{"formula": "Ga4TeSe3", "sg": "No. 186", "xc": "r²SCAN+rVV10", "volume of the conventional unit cell [Å³]": 415.2, "number of atoms in the cell": 16, "volume per atom [Å³]": 25.95}
{"formula": "baddeleyite-type HfO2", "xc": "revTPSS", "volume of the unit cell (12 atoms) [Å³]": 138.2, "volume per atom [Å³]": 11.52}
{"formula": "AlGaAsP", "sg": "No. 8", "xc": "GFN1-xTB (tight binding)", "cell volume V [Å³]": 533.1, "number of atoms in the cell": 24}
{"formula": "willemite (Zn2SiO4)", "xc": "DFT-r2SCAN", "volume of the conventional unit cell (hexagonal axes) [Å³]": 1564, "number of formula units Z": 18}
{"formula": "WTa2S4Se2", "sg": "No. 156", "xc": "r²SCAN+D3(BJ)", "conventional cell volume [Å³]": 183.1, "number of atoms in the cell": 9}
{"formula": "TiHfO4", "sg": "No. 12", "xc": "DFT-r2SCAN", "unit cell volume [Å³]": 306.9, "number of atoms in the cell": 24}
{"formula": "NaSe", "sg": "R3m", "xc": "DFT-PBEsol", "unit cell volume (hexagonal axes) [Å³]": 303.9, "number of atoms in the cell": 12}
{"formula": "SnAgPd2", "sg": "No. 123", "xc": "r²SCAN+rVV10", "unit cell volume [Å³]": 67.06, "number of atoms in the cell": 4}
{"formula": "Fe3MnAs4", "sg": "No. 6", "xc": "DFT-r2SCAN", "volume of the unit cell (Z = 1) [Å³]": 117.6, "volume per atom [Å³]": 14.70}
{"formula": "Pt3Co8", "sg": "No. 12", "xc": "SevenNet-0 (machine-learned potential)", "cell volume [Å³]": 271.9, "number of formula units Z": 2}
{"formula": "InLi4F7", "sg": "No. 216", "xc": "DFT-r2SCAN", "unit cell volume [Å³]": 609.1, "number of formula units Z": 4}
{"formula": "MoWO6", "sg": "No. 25", "xc": "SevenNet-l3i5 (machine-learned potential)", "volume of the unit cell [Å³]": 116.6, "number of atoms in the cell": 8}
{"formula": "spinel Co3O4", "xc": "r²SCAN+U", "volume of the conventional unit cell [Å³]": 528.6, "number of atoms in the cell": 56, "volume per atom [Å³]": 9.440}
{"formula": "YbB4", "sg": "P4/mbm", "xc": "r²SCAN+rVV10", "cell volume (Z = 4) [Å³]": 199.8}
{"formula": "In2Sc4O9", "sg": "No. 165", "xc": "DFT-r2SCAN", "unit cell volume (Z = 2) [Å³]": 360.9, "volume per atom [Å³]": 12.03}
{"formula": "InLaOSe2", "sg": "No. 129", "xc": "PET-MAD-S 1.6 (machine-learned potential)", "unit cell volume [Å³]": 229.4, "number of formula units Z": 2}
{"formula": "CdBe4Te5", "sg": "No. 156", "xc": "SevenNet-0 (machine-learned potential)", "unit cell volume (Z = 2) [Å³]": 500.2, "volume per atom [Å³]": 25.01}
{"formula": "Bi2InAu3", "sg": "No. 63", "xc": "DFT-r2SCAN", "unit cell volume [Å³]": 591.4, "number of atoms in the cell": 24}
{"formula": "CuRuMo2", "sg": "No. 225", "xc": "BEEF-vdW", "unit cell volume (Z = 4) [Å³]": 235.6}
{"formula": "TiO2(B)", "sg": "No. 12", "xc": "SevenNet-l3i5 (machine-learned potential)", "unit cell volume (24 atoms) [Å³]": 293.5}
{"formula": "Hf2P2S", "sg": "No. 164", "xc": "DFT-PBEsol", "unit cell volume [Å³]": 88.04, "number of atoms in the cell": 5, "volume per atom [Å³]": 17.61}
{"formula": "Bi4Ga4CdSe", "sg": "No. 160", "xc": "DFT-r2SCAN", "unit cell volume (hexagonal axes) [Å³]": 943.7, "number of atoms in the cell": 30, "volume per atom [Å³]": 31.46}
{"formula": "ZrAl2BaO6", "sg": "No. 123", "xc": "rigid-ion Morse (force field)", "unit cell volume [Å³]": 105.6, "number of atoms in the cell": 10}
{"formula": "V8O9", "sg": "No. 2", "xc": "r²SCAN+U", "conventional cell volume [Å³]": 174.2, "number of atoms in the cell": 17}